Q: What does r2SCAN give for PdRuLa$_{2}$ [P4/mmm]?
A: The mean interband ε2 from 800 to 2500 nm is 47.

Q: What does r2SCAN+rVV10 give for AuGeTe$_{3}$ [C2/m]?
A: The mean interband ε2 from 800 to 2500 nm is 14.

Task: estimate the r2SCAN result for AlZnRh$_{4}$Sc$_{2}$ [P4/mmm].
Answer: mean interband ε2 from 800 to 2500 nm 35

Q: What does r2SCAN give for In$_{3}$Au$_{8}$Ag$_{2}$ [C2/m]?
A: The mean interband ε2 from 800 to 2500 nm is 39.

Task: estimate the r2SCAN result for Pt$_{2}$CaSi$_{4}$ [Pnma].
Answer: mean interband ε2 from 800 to 2500 nm 26

Task: estimate the r2SCAN result for ZnRh$_{4}$Ti$_{3}$ [R$\bar{3}$m].
Answer: mean interband ε2 from 800 to 2500 nm 24

Q: What does r2SCAN give for Sc$_{3}$Co$_{2}$B$_{2}$N$_{3}$ [I4/mmm]?
A: The mean interband ε2 from 800 to 2500 nm is 14.

Q: What does r2SCAN give for Zn$_{3}$CaGe$_{2}$ [C2/m]?
A: The mean interband ε2 from 800 to 2500 nm is 28.